Calculated properties

## orthorhombic Ga₄PdRuSc₂ (space group Amm2, No. 38)
r2SCAN meta-GGA results
Sc 3d projected DOS at the Fermi level (states/eV per Sc atom): 0.91
Ru 4d projected DOS at the Fermi level (states/eV per Ru atom): 1.13
Pd 4d projected DOS at the Fermi level (states/eV per Pd atom): 0.19
Ga 4s projected DOS at the Fermi level (states/eV per Ga atom): 0.037
Ga 4p projected DOS at the Fermi level (states/eV per Ga atom): 0.38

## monoclinic Pt₂Ba₆IBr₃ (space group C2/m, No. 12)
r2SCAN+rVV10 results
Ba 5d projected DOS at the Fermi level (states/eV per Ba atom): 0.60
Pt 5d projected DOS at the Fermi level (states/eV per Pt atom): 0.039
I 5p projected DOS at the Fermi level (states/eV per I atom): 0.023
Br 4p projected DOS at the Fermi level (states/eV per Br atom): 0.048

## LaAu2InSn (space group P4/nmm)
r2SCAN meta-GGA results
La 5d projected DOS at the Fermi level (states/eV per La atom): 0.65
La 4f projected DOS at the Fermi level (states/eV per La atom): 0.11
Au 5d projected DOS at the Fermi level (states/eV per Au atom): 0.075
In 5s projected DOS at the Fermi level (states/eV per In atom): 0.037
In 5p projected DOS at the Fermi level (states/eV per In atom): 0.30
Sn 5s projected DOS at the Fermi level (states/eV per Sn atom): 0.025

## tetragonal PdFe₂Hf₃ (space group P4/mmm, No. 123)
r2SCAN meta-GGA results
Hf 5d projected DOS at the Fermi level (states/eV per Hf atom): 0.46
Fe 3d projected DOS at the Fermi level (states/eV per Fe atom): 0.38
Pd 4d projected DOS at the Fermi level (states/eV per Pd atom): 0.19